Calculated properties

When Cu₂NiRu (#25) is calculated with MACE-MPA-0 (machine-learned potential), the unit cell volume (Z = 1) is 49.20 Å³ and the volume per atom is 12.30 Å³. When MoWC (#14) is calculated with DFT (r2SCAN), the unit cell volume is 149.2 Å³ and the number of formula units Z is 4. When Al₁₆Ru₇Zr₆ (#225) is calculated with DFT (r2SCAN), the volume of the conventional unit cell is 1857 Å³, the number of atoms in the cell is 116 and the volume per atom is 16.01 Å³. We ran DFT (r2SCAN) on Al₇Cu₄Co (#35) and found that its conventional cell volume is 330.2 Å³, its number of formula units Z is 2 and its volume per atom is 13.76 Å³. We ran DFT (PBEsol) on Ge₂BiSb₃Te₈ (#6) and found that its cell volume (Z = 1) is 410.0 Å³. We ran PET-OMat-S (machine-learned potential) on rock salt GaAs (#225) and found that its volume of the conventional unit cell is 156.4 Å³ and its number of formula units Z is 4. When TmNaS₂ (#166) is calculated with DFT (r2SCAN), the cell volume V (hexagonal axes, 12 atoms) is 262.4 Å³. We ran DFT (PBEsol) on CuLa₂ (#164) and found that its unit-cell volume is 84.06 Å³ and its number of formula units Z is 1. When CdMnCl4 (C2/m) is calculated with rev-vdW-DF2, the unit-cell volume is 284.6 Å³ and the number of formula units Z is 2. When IrSr (#62) is calculated with BEEF-vdW, the unit-cell volume is 229.5 Å³ and the number of atoms in the cell is 8. We ran LAK on HfTaZr2Ge2 (P4mm) and found that its volume of the unit cell is 117.6 Å³, its number of formula units Z is 1 and its volume per atom is 19.59 Å³. We ran r2SCAN+rVV10 on Ga₂Mn (#139) and found that its conventional cell volume is 275.9 Å³ and its number of formula units Z is 6. When ZrAl₂CaO₆ (#123) is calculated with DFT (PBE), the unit cell volume is 100.0 Å³ and the number of formula units Z is 1. We ran DFT (LDA) on B11 AgTi and found that its unit cell volume is 64.04 Å³ and its number of atoms in the cell is 4. We ran r2SCAN-L on orthorhombic PdSe₂ and found that its unit cell volume (Z = 4) is 280.2 Å³. When NiFe₆Y₃B₂ (#194) is calculated with DFT (PBE), the volume of the unit cell is 328.3 Å³ and the number of atoms in the cell is 24.